{"compound": "SiGe(110)/CeO2(110) stack", "method": "r²SCAN+rVV10", "work of separation [J/m2]": 2.21, "closest atomic contact across the interface [Å]": 1.66, "interface dipole Δ [eV]": 1.74}
{"compound": "MgInAlO4", "space_group": "R3m", "method": "PBEsol0", "calculated smallest valence-to-conduction band gap at the same k-point [eV]": 5.145}
{"compound": "SrMgB2O5", "space_group": "P21/c", "system": "point defect Mg_Sr", "method": "hybrid DFT (HSE06)", "transition level ε(1+/0) measured from the VBM [eV]": 0.65, "donor ionization energy (1+/0) [eV]": 5.97, "transition level ε(0/2−) measured from the VBM [eV]": 5.77, "transition level ε(0/2−) measured down from the CBM [eV]": 0.86}
{"compound": "Hf2Pt2TlSb", "space_group": "I-42d", "method": "PET-OMAD-S (machine-learned potential)", "ΔEf [eV/atom]": -0.78}
{"compound": "Nb2Co4P3", "space_group": "P-62m", "method": "DFT (r2SCAN)", "density of states at the Fermi level [per eV per atom]": 0.34}
{"compound": "SbF3", "space_group": "Ama2", "method": "BEEF-vdW", "lowest optical-branch frequency at the BZ center (negative for an imaginary mode) [cm⁻¹]": 53.63}
{"compound": "BaZnCl4", "space_group": "Pbcn", "method": "r²SCAN + spin-orbit coupling", "r2SCAN band gap with spin-orbit coupling [eV]": 5.43}
{"compound": "Ba2EuReO6", "space_group": "Fm-3m", "method": "DFT (r2SCAN)", "d ln μ/d ln V of the magnetic moment μ": 0.03}